First-principles data

| Compound | Space group | Theory | Result |
|---|---|---|---|
| Pd2Ge3 | Pnma | DFT-r2SCAN | hull distance 78 meV atom⁻¹; energy of cohesion 4.22 eV/atom; density of states at the Fermi energy 0.19 per eV per atom; Sommerfeld constant without mass enhancement 2.25 mJ/(mol K²); density 8.30 g/cc |
| Ba3Sn8Bi | P3m1 | DFT-r2SCAN | hull distance 141 meV atom⁻¹; energy of cohesion 3.27 eV/atom; density of states at the Fermi energy 0.70 per eV per atom; Sommerfeld constant without mass enhancement 19.7 mJ/(mol K²); density 6.61 g/cc; ΔHf (incl. SOC) -0.401 eV/atom |
| Co6NiTi | Fm-3m | PBEsol+DMFT | Sommerfeld coefficient γ 89.20 mJ/(mol K²) |
| Sc3ON2 | Immm | DFT-r2SCAN | hull distance 0.0 meV atom⁻¹; energy of cohesion 6.69 eV/atom; density of states at the Fermi energy 0.20 per eV per atom; Sommerfeld constant without mass enhancement 2.88 mJ/(mol K²); density 4.42 g/cc |